[hybrid DFT (HSE06)] Au2B in P63/mmc: D(E) averaged from about 0.2 eV below to about 0.2 eV above E_F = 0.250 states/eV per atom
[r2SCAN+rVV10 with HSE06 band edges] Fm-3m LiBr(100) on I-42m Cu2ZnGeS4(001): barrier height for holes going from LiBr to Cu₂ZnGeS₄ = -2.12 eV, barrier height for electrons going from Cu₂ZnGeS₄ to LiBr = 2.36 eV